First-principles data

| formula | symmetry | case | method | remark | result |
|---|---|---|---|---|---|
| SrGa12O19 | P63/mmc | - | r²SCAN | - | mean Sr Bader volume 16.6 Å^3; mean Ga Bader volume 7.3 Å^3; mean O Bader volume 12.0 Å^3 |
| Ba₄As₂O | Cmce | - | r²SCAN+rVV10 shifted to the HSE06 gap | - | calculated excess of the optical onset over the energy gap 0.06 eV; direct-transition absorption onset at α = 10 × 10⁴ cm⁻¹ 2.21 eV; coefficient of direct absorption for 589 nm light 8.1 per μm; ideal solar cell efficiency for a 0.5 μm thick absorber with direct absorption only 30.9 % |
| Sn₂CaSrTe₄ | P2/m | - | HSE | - | calculated smallest direct band-gap energy E_g,dir 1.55 eV; calculated electronic band gap E_g with SOC included 1.36 eV; calculated SOC-corrected minimum direct gap 1.36 eV |
| RuMoTi₂ | P4/mmm | - | r²SCAN | - | electric field gradient V_zz at Ti 0.54 ×10²¹ V/m²; asymmetry parameter of the electric field gradient at Ti 0.82; Ti NQCC (absolute value) 3.25 MHz; highest ν_NQR(Ti) 0.645 MHz; electric field gradient V_zz at Mo -1.65 ×10²¹ V/m²; asymmetry parameter of the electric field gradient at Mo 0.00 |
| CrAlO₃ | R3̄ | - | r²SCAN+U and HSE06 | - | maximum polar LO phonon wavenumber 824 cm^-1 |
| Ga₃AlZn₄O₁₀ | Fmm2 | - | MACE-MPA-0 (machine-learned potential) | - | softest optical mode frequency at q = 0 (negative if unstable) -245.0 cm^-1 |
| VCrK₂N₄ | I4̄ | - | r²SCAN | - | formation energy from the elements -0.73 eV per atom |
| Ir₃RhSr₂Sb₄ | P4̄m2 | - | r²SCAN | - | number of electrons in occupied 5p states per Sb atom 3.5; occupied Sb 5p band centre relative to E_F -4.07 eV |
| ZnLi₂SiTe₄ | I4̄2m | - | GGA-PBEsol | - | K_0 32 GPa |
| chalcopyrite MgGeP₂(100)/tetragonal ZnSiAs₂(100) heterojunction, coincidence cell 3 | - | - | r²SCAN+rVV10 | not checked against measurements | valence band step from the substrate to the film -0.63 eV; conduction band step from the substrate to the film -0.28 eV |
| AgTiZr₂ | P4/mmm | (1 0 0) slab, terminated by a half-occupied layer of TiAg, with 2 Zr beneath | r²SCAN | - | work function Φ 3.65 eV |
| Ba2SiSe4 | P21/m | (001) surface, ending in Ba over Se, from the bulk band edges | r²SCAN+rVV10 | - | CBM depth below vacuum 1.63 eV |